First-principles data

[SCAN] KNa2TlBrCl3 (Pm) (remark: doubtful: it includes the strain energy of another functional's geometry): energy of formation = -1.82 eV/atom
[r2SCAN] SrCaAgGe (F-43m): energy of formation = -0.47 eV/atom
[r2SCAN] C5A3 (pentacalcium trialuminate): largest longitudinal e = 0.12 C/m², largest longitudinal d = 2.4 pC/N, largest shear d = 6.7 pC/N, size of hydrostatic d = 0.3 pC/N, largest longitudinal g = 29.3 mV m/N, largest thickness coupling k2 = 0.1 %
[r2SCAN] Ni6AlGe (P4/mmm): quadrupole coupling size (Ge) = 1.07 MHz, highest NQR line (Ge) = 0.178 MHz
[r2SCAN] Mg2Ti2Pt3 (R3m): calculated band gap = 0.00 eV
[PET-OMat-S+D3(BJ) (machine-learned potential)] Zr2Sn3S5Se5 (P3m1), substitutional Br impurity at the Se site (site 5 of 5), sublattice concentration 1/15: substitution energy = -0.66 eV
[r2SCAN] LaPd2Ge2 (P4/nmm): states at the Fermi level = 0.54 per eV per atom
[r2SCAN+rVV10] Pt2Te3(0001)/Li2ZrF6(10-10) stack (remark: this method failed a lab check: work of separation): work of separation = 0.248 J/m²